Calculated properties

r2SCAN+rVV10 gives Tl2TiI4Cl2 (C2/m) an in-plane electron mass of 1.3 m0, an electron DOS effective mass of 1.5 m0, an effective conduction band density of states (300 K) of 4.8e+19 cm^-3, a splitting between the lowest and second-lowest conduction bands of 0.28 eV, an effective mass of holes of 0.98 m0 and a hole eff. mass (in-plane) of 0.84 m0.

r2SCAN+rVV10 gives orthorhombic CaAu₂GeSe₄ (I222) an in-plane electron mass of 0.39 m0, an electron DOS effective mass of 0.67 m0, an effective conduction band density of states (300 K) of 1.4e+19 cm^-3, a splitting between the lowest and second-lowest conduction bands of 1.25 eV, an effective mass of holes of 0.61 m0 and a hole eff. mass (in-plane) of 0.68 m0.